First-principles data

ReTcB4 (space group P-6m2) | r2SCAN | volume of the unit cell: 54.12 Å³ | number of formula units Z: 1 | volume per atom: 9.020 Å³
Pb4HgSe2Te3 (space group R3m) | PBEsol | cell volume V (hexagonal axes): 902.0 Å³ | number of formula units Z: 3
Ag5Zn (space group Pmmm) | HSE06 | unit cell volume: 103.2 Å³ | number of atoms in the cell: 6 | volume per atom: 17.20 Å³
Pu2Pt2Pb (space group P4/mbm) | PET-OMat-S (machine-learned potential) | conventional cell volume (Z = 2): 232.4 Å³
B2P6S12 (space group P-1) | r²SCAN+D4 | cell volume: 454.8 Å³ | number of formula units Z: 1
MgPd2Zn (space group Cmmm) | PBEsol | unit-cell volume: 115.6 Å³ | number of formula units Z: 2
CsYbF3 (space group Pm-3m) | SevenNet-l3i5 (machine-learned potential) | unit-cell volume (Z = 1): 91.77 Å³
SnO2 (space group I4/m) | PET-MAD-S 1.6 (machine-learned potential) | volume of the unit cell: 363.7 Å³ | number of formula units Z: 8 | volume per atom: 15.15 Å³
LiMnO2 (space group P21/c) | r2SCAN | conventional cell volume (Z = 4): 141.3 Å³ | volume per atom: 8.830 Å³
MgPb2Sn2Se5 (space group R3m) | vdW-DF | unit-cell volume (hexagonal axes): 883.3 Å³ | number of formula units Z: 3
Pb2HfTiO6 (space group R3) | HSE06 | cell volume V (hexagonal axes): 572.7 Å³ | number of formula units Z: 3 | volume per atom: 19.09 Å³
SrCa3 (space group Pmm2) | r2SCAN | unit cell volume: 185.4 Å³ | number of formula units Z: 1